Calculated properties

| crystal | symmetry | method | result |
|---|---|---|---|
| Ti4MoWP4 | P4/m | r2SCAN-L | unit cell volume 142.2 Å³; number of formula units Z 1 |
| monoclinic Si11C | Cm, no. 8 | GFN1-xTB (tight binding) | unit cell volume (Z = 2) 478.5 Å³ |
| β-RbCO2 | - | SevenNet-0+D3(BJ) (machine-learned potential) | unit cell volume 259.2 Å³; number of formula units Z 4 |
| orthorhombic SrAl2Si2 | Pnma, no. 62 | DFT-r2SCAN | unit cell volume (20 atoms) 444.8 Å³ |
| witherite (BaCO3) | Pnma | DFT-HSE06 | unit cell volume 308.6 Å³; number of atoms in the cell 20 |
| zinc-blende CdTe | - | DFT-PBEsol | unit cell volume (Z = 4) 273.7 Å³ |
| tetragonal YBiV2O8 | I-4m2, no. 119 | CHGNet 0.3.0 (machine-learned potential) | unit cell volume (24 atoms) 344.5 Å³ |
| In3GaPSb3 | Amm2 | SCAN+rVV10 | unit cell volume 488.7 Å³; number of atoms in the cell 16 |
| cubic Se | Pm-3m, no. 221 | DFT-PBEsol | unit cell volume 21.62 Å³; number of atoms in the cell 1 |
| monoclinic SiO2 | C2/m, no. 12 | DFT-r2SCAN | unit cell volume 1358 Å³; number of atoms in the cell 72; volume per atom 18.87 Å³ |
| monoclinic Cu2ZnIn2Se3S2 | Cm, no. 8 | r2SCAN+D3(BJ)-ATM | unit cell volume (20 atoms) 450.7 Å³ |
| NaBeP | P63/mmc | HSE06+D3 | unit cell volume 95.58 Å³; number of atoms in the cell 6 |
| monoclinic K2P4S7 | C2/c, no. 15 | DFT-r2SCAN | unit cell volume 1333 Å³; number of atoms in the cell 52 |
| hexagonal Sr2Mg3Zn | P63/mmc, no. 194 | DFT-r2SCAN | unit cell volume 342.5 Å³; number of formula units Z 2; volume per atom 28.54 Å³ |
| monoclinic Zn6MoWN8 | Pm, no. 6 | DFT-PBEsol | unit cell volume 191.6 Å³; number of atoms in the cell 16 |
| SnGe2SiO8 | Immm | DFT (LDA) | unit cell volume 226.6 Å³; number of formula units Z 2 |